Task: estimate the r2SCAN result for ScAg4 (I4/m).
Answer: mean interband ε2 from 800 to 2500 nm 24

Task: estimate the r2SCAN result for Au6Zn2In (C2/m).
Answer: mean interband ε2 from 800 to 2500 nm 40

Task: estimate the r2SCAN result for Cu3Ag3Zn2 (Pm).
Answer: mean interband ε2 from 800 to 2500 nm 24

Q: What does r2SCAN give for Ti8Al4CN3 (P-3m1)?
A: The mean interband ε2 from 800 to 2500 nm is 27.

Q: What does r2SCAN give for ScCoGa5 (P4/mmm)?
A: The mean interband ε2 from 800 to 2500 nm is 27.

Q: What does r2SCAN give for Nb3MoGa2C2 (P3m1)?
A: The mean interband ε2 from 800 to 2500 nm is 31.

Task: estimate the r2SCAN result for La6Rh4Pd (I-42m).
Answer: mean interband ε2 from 800 to 2500 nm 32

Task: estimate the r2SCAN result for RhInGa (Pnma).
Answer: mean interband ε2 from 800 to 2500 nm 21

Task: estimate the r2SCAN result for ScTi2Pd8 (C2/m).
Answer: mean interband ε2 from 800 to 2500 nm 39

Q: What does r2SCAN give for CaGaSi (I41md)?
A: The mean interband ε2 from 800 to 2500 nm is 13.

Task: estimate the r2SCAN result for CuAg2Au (I4/mmm).
Answer: mean interband ε2 from 800 to 2500 nm 19

Q: What does r2SCAN give for ZrRh2Cu (P4/mmm)?
A: The mean interband ε2 from 800 to 2500 nm is 22.

Task: estimate the r2SCAN result for LaCu2AsN (Cmcm).
Answer: mean interband ε2 from 800 to 2500 nm 15

Q: What does r2SCAN give for Ho4Ni2InGe4 (C2/m)?
A: The mean interband ε2 from 800 to 2500 nm is 25.

Task: estimate the r2SCAN result for Y6C2OSe3 (C2/m).
Answer: mean interband ε2 from 800 to 2500 nm 4.0

Task: estimate the r2SCAN result for ZrSnTe (P4/nmm).
Answer: mean interband ε2 from 800 to 2500 nm 10

Task: estimate the r2SCAN result for LaNi3Pt2 (Cmmm).
Answer: mean interband ε2 from 800 to 2500 nm 42

Q: What does r2SCAN give for BaPt4B4 (I4/m)?
A: The mean interband ε2 from 800 to 2500 nm is 34.

Task: estimate the r2SCAN result for LiRh4In3 (I4/mmm).
Answer: mean interband ε2 from 800 to 2500 nm 19

Task: estimate the r2SCAN result for Nb4InC3 (P63/mmc).
Answer: mean interband ε2 from 800 to 2500 nm 23

Q: What does r2SCAN give for Pd5B2 (C2/c)?
A: The mean interband ε2 from 800 to 2500 nm is 42.

Task: estimate the r2SCAN result for FeCrN2 (I-42d).
Answer: mean interband ε2 from 800 to 2500 nm 19

Task: estimate the r2SCAN result for Y3Ni2RhIn3 (P-62m).
Answer: mean interband ε2 from 800 to 2500 nm 32

Q: What does r2SCAN give for Ca5Cu2Sn5 (Immm)?
A: The mean interband ε2 from 800 to 2500 nm is 21.